Q: What does r²SCAN give for Ga2La8Sb (C2/m, #12)?
A: The energy above the convex hull is 77 meV atom⁻¹, the E_coh per atom is 4.10 eV per atom, the total DOS at the Fermi energy is 0.96 per eV per atom, the bare Sommerfeld coefficient is 24.9 mJ/(mol K²), the calculated density is 6.66 g/cm3 and the formation energy per atom including spin-orbit coupling is -0.493 eV per atom.